Simulation summary

Compound	Symmetry	System	Functional	Remark	Result
hexagonal YF3	#176	small electron polaron	r2SCAN	-	self-trapping energy 0.99 eV; level position below the CBM 2.73 eV; structural distortion energy ΔE_dist 1.74 eV; hopping energy barrier E_hop 0.11 eV
monoclinic Bi2CuSbO6	#14	small hole polaron	r2SCAN	-	self-trapping energy 0.51 eV; energy level above the valence band maximum 1.08 eV; structural distortion energy ΔE_dist 0.57 eV; hopping energy barrier E_hop 0.16 eV
PbUO4	Pbcm	self-trapped hole	r2SCAN	no self-trapped carrier was found	self-trapping energy 0.00 eV
orpiment (As2S3)	P21/c	self-trapped hole	r2SCAN+rVV10	no self-trapped carrier was found	self-trapping energy 0.00 eV
orthorhombic ordered Sn0.5Ge0.5O2	#65	small electron polaron	r2SCAN	no self-trapped carrier was found	self-trapping energy 0.00 eV
α-P3N5	C2/c	self-trapped electron	r2SCAN	-	self-trapping energy 0.84 eV; level position below the CBM 2.92 eV; structural distortion energy ΔE_dist 2.08 eV; hopping energy barrier E_hop 0.70 eV
tetragonal CuAlGeS4	#82	small electron polaron	r2SCAN	-	self-trapping energy 0.16 eV; level position below the CBM 0.77 eV; structural distortion energy ΔE_dist 0.61 eV; hopping energy barrier E_hop 0.16 eV
SrTiO3	P4mm	self-trapped hole	r2SCAN	By its imaginary polar vibration the perfect crystal would distort at 0 K, and these numbers are for the undistorted form	self-trapping energy 0.14 eV; energy level above the valence band maximum 0.80 eV; structural distortion energy ΔE_dist 0.66 eV
tetragonal Ca2Mg2GeSi	#99	small electron polaron	r2SCAN	no self-trapped carrier was found	self-trapping energy 0.00 eV
orthorhombic BaTiO3	-	small electron polaron	r2SCAN	By its imaginary polar vibration the perfect crystal would distort at 0 K, and these numbers are for the undistorted form	self-trapping energy 0.12 eV; level position below the CBM 0.89 eV; structural distortion energy ΔE_dist 0.77 eV
monoclinic Sr5Ge2N6	#15	small hole polaron	r2SCAN	-	self-trapping energy 0.21 eV; energy level above the valence band maximum 0.76 eV; structural distortion energy ΔE_dist 0.55 eV; hopping energy barrier E_hop 0.06 eV
monoclinic Ba2TiO4	-	small hole polaron	r2SCAN	-	self-trapping energy 0.72 eV; energy level above the valence band maximum 2.04 eV; structural distortion energy ΔE_dist 1.32 eV